Calculated properties

Calculations on monoclinic Mg3WO6 (P21/c, monoclinic) with MPB, on r2SCAN with the gap of HSE06 yield a least pitch of two waveguides at 450 nm of 696 nm. With r2SCAN meta-GGA, we obtain for rhombohedral K3Ac3NpO8 (R-3m, rhombohedral) an effective density of valence states at 300 K of 1.6e+21 per cm³, a distance to the next valence band of its spin of 0.00 eV and a distance to the valence top of the other spin of 2.32 eV. Calculations on trigonal Sr3Ag2Zn2P4 (P-3m1, trigonal) with r2SCAN meta-GGA yield a bulk over shear modulus of 1.59, a longitudinal sound speed of 4.89 km/s, a transverse sound speed of 2.86 km/s, a mean sound speed of 3.17 km/s, a Debye temperature of 335 K and a minimum lattice thermal conductivity of 0.75 W/(m K). With HSE06 hybrid DFT, we obtain for the (10-14) surface of MgZnSe2 (R3m) (ending in half a plane of MgZn over 2 Se, from the bulk band edges) a surface electron affinity of 3.5 eV.